DFT results

Within r2SCAN, YMgAg [Pnma] is found to have an EFG tensor eigenvalue V_zz for Y of 4.76 ×10²¹ V/m², an Y quadrupolar asymmetry parameter η_Q of 0.00, an EFG tensor eigenvalue V_zz for Mg of 0.64 ×10²¹ V/m², a Mg quadrupolar asymmetry parameter η_Q of 0.49, a magnitude of C_Q(Mg) of 3.07 MHz and a maximum magnesium nuclear quadrupole resonance (NQR) frequency of 0.884 MHz. A random mixed crystal of YAs0.5V0.5O4 [I4_1/amd] was studied in HSE06, where its band gap from the valence band maximum to the conduction band edge near k = (0, 0, 0.19) equals 5.05 eV. Within r2SCAN, Bi2MgPtO6 [P21/c] is found to have a highest polar longitudinal optical phonon frequency of 628 cm⁻¹. Within r²SCAN+rVV10, a (0001) slab of KTh2Ga2Ge2N2 [P-3m1] is found to have a workfunction of 2.66 eV.